Computed values

[DFT (r2SCAN)] TiPdBe (Pnma, orthorhombic): net magnetic moment = 0.46 μB/formula unit
[DFT (r2SCAN)] Ta4Ge (P1, triclinic): net moment = 0.00 μB per formula unit
[DFT (PBEsol)] Li3YPt2In2 (P-4m2, tetragonal): total spin moment per formula unit = 0.00 μB
[DFT (r2SCAN)] La2BiI2 (P-3m1, trigonal): total spin moment per formula unit = 0.00 μB
[r2SCAN+rVV10] Tl6Te3S (C2/m, monoclinic): magnetic moment = 0.00 μB per formula unit
[r2SCAN+rVV10] ZrGeTe3Se (P2_1/m, monoclinic): magnetic moment = 0.00 μB per formula unit
[HSE06+D3(BJ)-ATM] MgP2TiSe6 (C2) (remark: not the ground state): magnetic moment per formula unit = 2.0 μB
[r2SCANh] Hf2SnN MAX phase (P63/mmc): magnetic moment per formula unit = 0.00 μB
[DFT (r2SCAN)] Tl2S (P6_3mc, hexagonal): net moment per formula unit = 0.00 μB
[hybrid DFT (HSE06)] Ga4VO8 (C2/m, monoclinic) (remark: the magnetic order is undecided): magnetic moment per formula unit = 1.00 μB
[r2SCAN+rVV10] BaBiVO5 (Cm): net magnetic moment = 0.00 μB/formula unit
[r2SCAN+rVV10] Cs2LuAuI6 (Fm-3m): total magnetic moment per formula unit = 0.00 μB